Computed values

We ran HSE06@PBE on tin(IV) sulfide(110) surface in I-42d (7.8 Å slab) and found that its theoretical minimum direct energy gap is 2.740 eV. Measurements on bulk SnS2 (CdI2 type (C6), P-3m1) find a smallest direct gap of 2.88 eV (direct transition, optical absorption).
We ran hybrid DFT (HSE06) on GaAlPSb in Pmm2 (remark: doubtful: the step to a band edge, which was taken from another method's bands, may not hold here) and found that its theoretical minimum direct energy gap is 1.109 eV.
We ran HSE06@PBE on Li2O in Fm-3m (+2.4% biaxial strain in the (111) plane, other dimensions held) and found that its theoretical minimum direct energy gap is 6.689 eV.
When SnOS in P213 is calculated with mBJ, the theoretical minimum direct energy gap is 1.012 eV.
We ran DFT (PBEsol) on the (001) surface of rutile SnO2 in P42/mnm (4.8 Å film) and found that its theoretical minimum direct energy gap is 0.834 eV. In experiments on bulk SnO2 (rutile, P42/mnm), the band gap is 3.5 eV.
We ran vdW-DF2 on AlInN2 in R-3m (on the lattice of ScInN2) (remark: doubtful: the gap is so narrow that the bands may be crossed or inverted) and found that its theoretical minimum direct energy gap is 0.353 eV. In the lab, Al0.5In0.5N (alloy, wurtzite, P63mc) shows an optical gap of 2.56 eV (film, sputtered on sapphire, degenerate n-type 10^20-10^21 cm-3, Burstein-Moss shifted).
When Sc3In3AlN7 in Cm (+3% biaxial (001) strain at constant perpendicular cell length) is calculated with DFT (r2SCAN), the theoretical minimum direct energy gap is 1.687 eV.
When stannite-type copper zinc silicon sulfide is calculated with PBEsol0, the theoretical minimum direct energy gap is 3.353 eV. In experiments on Cu2ZnSiS4 (wurtz-stannite, Pmn21), the smallest direct gap is 3.39 eV (single crystal, E perpendicular to c, extrapolated to 0 K, piezoreflectance).
We ran DFT (PBEsol) on Na3AlGeSe(010) surface in Ima2 (13.8 Å slab) and found that its theoretical minimum direct energy gap is 0.686 eV.
When SiSn in P-6m2 (-0.8% (0001) biaxial strain) is calculated with PBE0, the theoretical minimum direct energy gap is 1.510 eV.
When LiC in Immm (+3% (010) biaxial strain) is calculated with HSE06@PBE, the theoretical minimum direct energy gap is 4.714 eV.
When H2SeO4 in P212121 ([010] axis strained uniaxially by +1%) is calculated with HSE06@PBE, the theoretical minimum direct energy gap is 5.724 eV.